r2SCAN meta-GGA run on Rh₃Mn₃LaP₄ (P6̄m2) (remark: another spin order may be lower) finished: net magnetisation per formula unit = 6.60 μB
HSE06+D3 run on GaZnLiCs₃Sb₃ (P6̄) finished: net magnetisation per formula unit = 0.00 μB
SCAN run on Ni₂MgO₄ (Fddd) (remark: not the ground state) finished: net magnetisation per formula unit = 0.00 μB
r2SCAN meta-GGA run on Pt₂PdMg₃ (P4/mmm) finished: net magnetisation per formula unit = 0.00 μB